Calculated properties

compound, symmetry, method, remark, result
Nb2BSe, P63/mmc, "r²SCAN, for the best-conducting or the mean polarisation", above a zero of ε1 at 0.82 eV that is too damped to count, energy ħω_pl of the lowest plasma resonance (highest-conductivity or mean polarisation) 21.21 eV
KSmSe2 (potassium samarium selenide), "R-3m, no. 166", r²SCAN+rVV10, -, first-neighbor distance r(Sm–Se) 2.93 Å; first-neighbor distance r(K–Se) 3.28 Å